Calculated properties

CuPuF6 (space group P-1) | r2SCAN | sizes of spin moments (with spin-orbit coupling, Cu) 0.78 μB | sizes of spin moments (with spin-orbit coupling, Pu) 3.29 μB | net spin moment (with spin-orbit coupling) 2.85 μB per formula unit
ULiNaS3 (space group P21/m) | r2SCAN | sizes of spin moments (with spin-orbit coupling, U) 1.71 μB
MnPbRbCl5 (space group C2/c) | r2SCAN+U+rVV10 | sizes of spin moments (with spin-orbit coupling, Mn) 4.34 μB
IrCeNaH6 (space group F-43m) | r2SCAN | sizes of spin moments (with spin-orbit coupling, Ce) 1.15 μB
InPtU (space group P-62m) | r2SCAN | sizes of spin moments (with spin-orbit coupling, U) 2.20 μB
CoTl3Na3Br8 (space group R-3m) | r2SCAN+U+rVV10 | sizes of spin moments (with spin-orbit coupling, Co) 2.70 μB
PaTl2I2Cl4 (space group C2/m) | r2SCAN+rVV10 | sizes of spin moments (with spin-orbit coupling, Pa) 0.85 μB | net spin moment (with spin-orbit coupling) 0.93 μB per formula unit
NiPd2Pt9 (space group P4/mmm) | r2SCAN | sizes of spin moments (with spin-orbit coupling, Ni) 1.06 μB
CdHgCsF6 (space group C2/m) | r2SCAN | sizes of spin moments (with spin-orbit coupling, Hg) 0.30 μB
YCo3Sn2 (space group P6/mmm) | r2SCAN | sizes of spin moments (with spin-orbit coupling, Co) 1.43 μB
AuSiF6 (space group P-1) | r2SCAN+rVV10 | sizes of spin moments (with spin-orbit coupling, Au) 0.59 μB | net spin moment (with spin-orbit coupling) 0.94 μB per formula unit
U3LaCs4Se8 (space group R-3m) | r2SCAN+rVV10 | sizes of spin moments (with spin-orbit coupling, U) 2.53 μB | net spin moment (with spin-orbit coupling) 8.66 μB per formula unit